Computed values

Ga2Al2AsBi3 (#156); GGA-PBEsol; ΔHf 0.0 eV/atom
Ag2O5S (#12); HSE06 hybrid DFT; theoretical band-gap energy 0.6 eV
LiZnInCl6 (P-31c); r2SCAN meta-GGA; EFG tensor eigenvalue Vzz for Li -0.02 ×10²¹ V/m²; (Vxx − Vyy)/Vzz at the Li site 0.00; magnitude of the Li quadrupole coupling constant 0.019 MHz; highest nuclear quadrupole resonance frequency of lithium 0.010 MHz; EFG tensor eigenvalue Vzz for Zn 0.081 ×10²¹ V/m²; (Vxx − Vyy)/Vzz at the Zn site 0.00
Bi3YO6 (#148); r2SCAN meta-GGA; bulk modulus B 54 GPa